DFT results

crystal; space group; theory; electronic specific heat coefficient [mJ/(mol K²)]
PtPdCo4; F-43m, cubic; PBEsol+DMFT; 174.60
Zr2HfNbSi4Bi4; I4mm; PBEsol+DMFT; 11.60